Computed values

DFT-r2SCAN predicts that rhombohedral Fe6Ga [R-3m] has an interband ε2 at 3 eV of 14 and an interband ε2 at 5 eV of 6.0. DFT-r2SCAN predicts that trigonal Mg3NiPd2 [P-3m1] has a (ρλ)_max (worst transport axis) of 9.68 ×10⁻¹⁶ Ω m² and a transport spin polarization of 32 %. r²SCAN+rVV10 predicts that monoclinic Sr2GaSbP [P21/m] has a bulk modulus K of 36 GPa. DFT-r2SCAN predicts that YCoGe [P4/nmm] has a net magnetic moment μ of 0.00 Bohr magnetons per atom. DFT-r2SCAN predicts that the (001) surface plane of monoclinic ScCrO4Cl [C2/m] (on: cation) has an E_ads(CO) on a metal or metalloid ion of -0.36 eV, an E_ads(H2O) on a metal or metalloid ion of -0.85 eV and an adsorption energy difference (CO minus H2O) at a metal or metalloid cation site of 0.48 eV. DFT-r2SCAN gives Ba3Rh2Zn4 [C2/m] a plasma energy of 2.66 eV, a Fermi-surface rms average of vF of 3.62 ×10⁵ m/s, an interconnect figure of merit ρλ of 27.0 ×10⁻¹⁶ Ω m², a plasma frequency along the direction where it is lowest of 2.27 eV, a plasma frequency along the direction where it is highest of 2.89 eV and a ρλ along the most favorable axis of 23.8 ×10⁻¹⁶ Ω m². DFT-r2SCAN gives rhombohedral YAg3F6 [R-3c] (remark: has imaginary modes) a clamped-ion dielectric permittivity ε(∞) of 2.85, a n of 1.69, a refractive index anisotropy (Δn) of 0.044, a reflectivity below the band gap of 0.066, an electronic dipole polarizability of 14.7 Å³ per formula unit and a highest polar LO phonon frequency of 465 cm-1. DFT-r2SCAN gives the (321) surface plane of A15 Cr3Ir an electron work function of 4.13 eV. r²SCAN+rVV10 gives tetragonal CaMnBi2 [P4/nmm] an unsigned quadrupole coupling constant (QCC) of Mn of 10.1 MHz and a highest NQR transition frequency for Mn of 3.03 MHz. r²SCAN+rVV10 predicts that SrCuSn2Se4 [Cmcm] has a N(EF) of 0.29 per eV per atom. r²SCAN+U gives triclinic Ni17Ga6O26 [P1] a bulk modulus K of 195 GPa. DFT-r2SCAN predicts that Ag6ScF12 [R-3] has an average Bader volume per Ag atom of 17.5 Å³, an average Bader volume per Sc atom of 8.1 Å³ and an average Bader volume per F atom of 13.8 Å³. DFT-PBE predicts that huntite-type GdFe3(BO3)4 has a second-order elastic constant C33 of 186 GPa, a second-order elastic constant C44 of 39.5 GPa and a second-order elastic constant C66 of 59.6 GPa. DFT-r2SCAN gives cubic Cu3Sn2Si3P6 [I-43m] a shear modulus of 50 GPa and an elastic modulus (E) of 126 GPa. rSCAN gives Ti5Al11 [Pmm2] a density of states N(E) averaged over approximately EF ± 0.4 eV of 0.630 states/eV per atom. DFT-HSE06 predicts that the (100) surface plane of orthorhombic SrSbO2Cl [Cmcm] (11.3 Å film) has a surface electron affinity of 3.78 eV. r²SCAN + spin-orbit coupling predicts that conduction electrons in cubic ZnBe3Te4 [P-43m] has a largest ratio of power factor to scattering time at 300 K with a thermopower of at least 100 μV/K in magnitude of 11 ×10¹⁰ W/(m K² s) and a largest ratio of power factor to scattering time at 600 K with a thermopower of at least 100 μV/K in magnitude of 41 ×10¹⁰ W/(m K² s). HSE06+BSE gives C5H8F4N2O [C2/c] (+1.5% biaxial strain in the (001) plane) an Eb^exc of the direct-exciton ground state of 3.272 eV and a real part of the complex refractive index at 589 nm with excitonic effects of 1.606. DFT-r2SCAN predicts that CdZnGeO4 [Cmcm] has a theoretical largest eigenvalue gap in the neighborhood of the Fermi level of 1.930 eV and a theoretical HOMO-LUMO gap of 1.930 eV. r²SCAN+rVV10 predicts that monoclinic C8H16MnN8O6 [P21/c] has an E_above_hull of 189 meV/atom, a cohesive energy per atom of 4.50 eV atom⁻¹ and a crystal density of 1.69 g/cm³. HSEsol predicts that tetragonal ordered Hg0.75Zn0.25Se [I-42m] has a theoretical Eg^dir of 0.31 eV, a theoretical band gap with SOC of 0.19 eV, a crystal density of 7.64 g/cm³ and a formation energy with respect to competing phases of 6 meV/atom. r²SCAN+rVV10 gives monoclinic AuGaTe4 [C2/m] an interband ε2 at 0.5 eV of 73, an interband ε2 at 0.75 eV of 55, an interband ε2 at 1 eV of 42, an interband ε2 at 1.25 eV of 39, an interband ε2 at 1.5 eV of 30 and an interband ε2 at 2 eV of 26. HSE06 + spin-orbit coupling predicts that hexagonal ScCuGe [P-62m] has an a-axis Seebeck coefficient αa (undoped, T = 300 K) of -11 μV/K, an a-axis Seebeck coefficient αa (undoped, T = 600 K) of -10 μV/K, an a-axis Seebeck coefficient αa (undoped, T = 900 K) of 0 μV/K, a thermoelectric power of the undoped crystal parallel to the c axis at 300 K of -18 μV/K, a thermoelectric power of the undoped crystal parallel to the c axis at 600 K of -28 μV/K and a thermoelectric power of the undoped crystal parallel to the c axis at 900 K of -27 μV/K. DFT-r2SCAN gives hexagonal WN [P63mc] a density of states N(E) averaged over approximately EF ± 0.4 eV of 0.358 states/eV per atom. r²SCANh gives In2V2O7 [C2/m] a net magnetic moment μ of 0.18 Bohr magnetons per atom. r²SCAN+rVV10 predicts that orthorhombic HfTe5 [Cmcm] (at 300 K) has a percentage ratio of third-order to harmonic forces under classical thermal sampling of 19, a 4ph percentage of the scattering rate of heat-carrying modes of 10 and a 100 × κC/(κP + κC) of 3. DFT-r2SCAN gives hexagonal LaZn2Ga [P63/mmc] a (ρλ)_max (worst transport axis) of 36.5 ×10⁻¹⁶ Ω m². HSE06 with r²SCAN's spin-orbit shift gives a vertical PtTeSe/WSe2 heterostructure of monolayers a theoretical bandgap of the bottom layer of 1.72 eV and a theoretical bandgap of the top layer of 1.13 eV. DFT-r2SCAN gives tetragonal Cu2Au5Zn [I4/mmm] a 400–700 nm absorption cross section per volume of a sphere in water in the small-particle limit of 28 μm²/μm³ and a 700–1350 nm absorption cross section per volume of a sphere in water in the small-particle limit of 1.4 μm²/μm³. DFT-r2SCAN predicts that SrIrO3 [R-3c] has an interband ε2 at 0.5 eV of 22, an interband ε2 at 0.75 eV of 5.3, an interband ε2 at 1 eV of 1.8, an interband ε2 at 1.25 eV of 1.0, an interband ε2 at 1.5 eV of 3.3 and an interband ε2 at 2 eV of 8.6. r²SCAN+U gives monoclinic Ag2CuHgF6 [P21/c] an avg. Bader charge (Ag) of 0.80 e, an avg. Bader charge (Cu) of 1.43 e, an avg. Bader charge (Hg) of 1.29 e and an avg. Bader charge (F) of -0.72 e. DFT-r2SCAN predicts that the (010) surface plane of monoclinic TmP5 [P21/m] (terminated by half a plane of TmP over P) has an out-of-plane displacement of outer thulium atoms (positive away from the slab centre) of -0.55 Å and an out-of-plane displacement of outer phosphorus atoms (positive away from the slab centre) of 0.26 Å.